First-principles data

Formula; Symmetry; System; Method; Result
Ca6Zn2O; P21/c; -; DFT (r2SCAN); "Drude plasma energy ħΩ_p 2.46 eV; root-mean-square Fermi velocity 3.13 ×10⁵ m/s; product of resistivity and mean free path 28.1 ×10⁻¹⁶ Ω m²; plasma frequency along the direction where it is lowest 2.11 eV; max. plasma freq. 2.68 eV; ρ_0λ along the best axis 24.2 ×10⁻¹⁶ Ω m²"
Ti2SbS6; C2/m, no. 12; Mössbauer hyperfine parameters of 121Sb; r²SCAN+rVV10; "δ_IS (Sb, rel. to InSb) -1.06 mm/s; Sb quadrupole coupling constant -1.04 mm/s; electric field gradient V_zz at Sb 2.37 ×10²¹ V/m²; quadrupole asymmetry parameter for antimony 0.32"
Ni2MoGa; P4/mmm, no. 123; -; DFT (r2SCAN); "shear modulus of elasticity 90.2 GPa; modulus of elasticity in tension 238 GPa; Poisson's ratio (μ) 0.32; density 9.50 g cm⁻³; bulk modulus 216 GPa; elastic anisotropy (universal index) 0.93"
LuAg5; C2/m, no. 12; -; DFT (r2SCAN); enthalpy of formation -0.11 eV/atom
CaB4O7; Pmn21; at 300 K; DFT (r2SCAN); "intragrain lattice thermal conductivity along a for a grain size of 100 nm 4.7 W/m·K; lattice thermal conductivity κ_L of an individual 100 nm crystallite along the b axis 7.9 W/m·K; grain-interior phonon thermal conductivity parallel to c at 100 nm grain size 7.6 W/m·K"
ordered FeS0.25Te0.75; P4mm, no. 99; +4.5% biaxial strain in the (001) plane; rev-vdW-DF2; "D(E) averaged from about 0.2 eV below to about 0.2 eV above E_F 0.847 states/eV per atom; spin polarization P close to the Fermi level 16.09 %; largest atomic spin magnetic moment 1.935 μB; magnetocrystalline anisotropy K per atom (K > 0 for an easy axis) -0.024 meV atom⁻¹; MAE per unit volume (positive for easy-axis anisotropy) -0.179 MJ/m³; M_orb for the most magnetic atomic species 0.048 μB"
Rb2Ru2Re4Te11; C2/c, no. 15; -; DFT (r2SCAN); enthalpy of formation -0.36 eV/atom
InSnBi2; Fm-3m; -; r²SCAN+rVV10; "ε′(633 nm) -26; Im(ε) at 633 nm 21"